When Tl6WO12 (space group No. 148) is calculated with PET-OMAD-S (machine-learned potential), the cell volume V (hexagonal axes) is 774.6 Å³ and the number of atoms in the cell is 57.